formula, space group, theory, volume-normalised absorption cross-section of a small spherical particle in water over 400–700 nm [μm²/μm³], volume-normalised absorption cross-section of a small spherical particle in water over 700–1350 nm [μm²/μm³]
orthorhombic GaIrRhSc, Pmmm, DFT (r2SCAN), 13, 4.5
tetragonal ordered Hf0.5Ti1.5Rh, P4mm, DFT (r2SCAN), 12, 4.1
tetragonal As5Ca2Ni6, I4/mmm, DFT (r2SCAN), 23, 7.8
Fe2NiIr, Pmmm, DFT (r2SCAN), 8.4, 2.6
tetragonal MnNNi2Pd, P4/mmm, DFT (r2SCAN), 18, 6.1
rhombohedral AgCl6Na2Sn, R3, r²SCAN+rVV10, 4.2, 2.1
tetragonal FeV5W4, P4/mmm, DFT (r2SCAN), 11, 4.0
tetragonal BMgNi2Rh, P4/mmm, DFT (r2SCAN), 21, 3.0
hexagonal B4RuW, P-6m2, DFT (r2SCAN), 11, 6.6
orthorhombic AsBLaRh3, Cmcm, DFT (r2SCAN), 13, 4.9
tetragonal Pd2Zr, I4/mmm, DFT (r2SCAN), 9.9, 8.4
cubic AlCrMnW, F-43m, DFT (r2SCAN), 5.6, 2.1
orthorhombic CoGe8Sc4, Pmm2, DFT (r2SCAN), 13, 5.8
orthorhombic AlGa6In2, Cmmm, DFT (r2SCAN), 4.5, 1.4
Y3PtGa3Ge2, P-62m, DFT (r2SCAN), 10, 4.4
FeNi3P2, Ibam, DFT (r2SCAN), 16, 4.6
ZrTi2O, Cmmm, DFT (r2SCAN), 14, 4.2
monoclinic RhS3Sn, P2_1/m, r²SCAN+rVV10, 13, 3.0
rhombohedral AgLaO3, R-3c, DFT (r2SCAN), 33, 16
tetragonal LaNiPdSn2, P4/nmm, DFT (r2SCAN), 21, 7.7
rhombohedral Al8MgSr3, R3m, DFT (r2SCAN), 15, 4.2
tetragonal CaIn4Mg15, P4/mmm, DFT (r2SCAN), 7.4, 1.9
YVSi, P4/nmm, DFT (r2SCAN), 16, 5.1
Th3Au2Si4, C2/m, DFT (r2SCAN), 16, 4.8
AgZr6N4, Cmcm, DFT (r2SCAN), 21, 5.1
Sc2CuAl8, P4/mmm, DFT (r2SCAN), 9.4, 5.4